Simulation summary

Compound; Symmetry; Theory; Cell volume V (Z = 4) [Å³]
C14 TiCr2; P63/mmc; LDA; 151.3